Computed values

Formula & Symmetry & Functional & Result \\
\hline
AuCu3-type GdSn$_3$ & - & r2SCAN & volume of the conventional unit cell (Z = 1) 104.1 Å³; volume per atom 26.03 Å³ \\
BaGe$_2$As$_2$ & P4$_2$mc & PET-OMAD-S (machine-learned potential) & cell volume (20 atoms) 524.5 Å³ \\
ZrTiN$_2$ & I4$_1$/amd & r2SCAN & volume of the conventional unit cell 174.1 Å³; number of formula units Z 4 \\
NbNiGe & P4/nmm & PET-OMat-S (machine-learned potential) & volume of the unit cell (6 atoms) 87.27 Å³ \\
Ba$_2$Pd$_6$GaAl & R-3m & r2SCAN & cell volume V (hexagonal axes) 656.7 Å³; number of formula units Z 3 \\
LaAuGa & Imm2 & PET-OMat-S (machine-learned potential) & unit cell volume (12 atoms) 282.9 Å³; volume per atom 23.58 Å³ \\
Ba$_3$Lu$_2$O$_5$Te & P4/mmm & PBE & unit cell volume 228.6 Å³; number of formula units Z 1 \\
Mg$_8$HfZr$_3$Pb$_4$ & I4/mmm & r2SCAN & volume of the conventional unit cell 702.0 Å³; number of formula units Z 2 \\
CoAsTe & P2$_1$/c & r2SCAN+rVV10 & cell volume V 218.6 Å³; number of atoms in the cell 12 \\
Na$_2$NiRhO$_6$ & C2/c & r2SCAN+U & unit cell volume 472.8 Å³; number of formula units Z 4 \\
pyrochlore lutetium dititanate & - & MACE-MPA-0 (machine-learned potential) & unit cell volume 1010 Å³; number of formula units Z 8; volume per atom 11.48 Å³ \\
Cs2ThPbSeS3 & Pm & r2SCAN & unit cell volume (8 atoms) 266.1 Å³; volume per atom 33.26 Å³ \\